HSE06 gives Fe substituting for Bi in triclinic BiY3O7 in P-1 (Wyck. 1b, frac. coords. 0 0 0.5) a (0/+) defect level above the top of the valence band of 0.43 eV, a (0/+) defect level below the bottom of the conduction band of 2.62 eV, a (−/0) defect level above the top of the valence band of 0.75 eV, a (−/0) defect level below the bottom of the conduction band of 2.30 eV, a (3−/−) defect level above the top of the valence band of 2.19 eV and a (3−/−) defect level below the bottom of the conduction band of 0.86 eV.